DFT results

## Ag2In2GaSn3 (space group C222, No. 21)
v2-sregTM results
calculated band-gap energy: 0.00 eV

## CsPbI2Br (space group Pnma, No. 62), on the r2SCAN+rVV10 structure
PBE0 results
calculated band-gap energy: 3.00 eV